Compound & Space group & Functional & Remark & Result \\
\hline
Sc₂PtGe & P2₁/m & DFT-r2SCAN & - & permittivity at 633 nm (ε1) 1.5; permittivity at 633 nm (ε2) 20 \\
Ge₂SnSSe₂ & C2 & DFT-PBEsol & doubtful: it relaxed to a cell whose proportions differ from the given one's by over 8% & volume 22.6 Å³ per atom \\
Nd₃NiGaS₇ & P6₃ & DFT-r2SCAN & - & mean Bader charge (Nd) 1.99 e; mean Bader charge (Ni) 0.82 e; mean Bader charge (Ga) 1.32 e; mean Bader charge (S) -1.16 e \\
VFeRuIr & Pmmm & r2SCAN + spin-orbit coupling & - & orbital moments (spins along b, Fe) 0.055 μB \\